Simulation summary

When rhombohedral GaW2C in R3m, #160 is calculated with LDA, the volume of the unit cell (hexagonal axes) is 152.4 Å³ and the number of atoms in the cell is 12.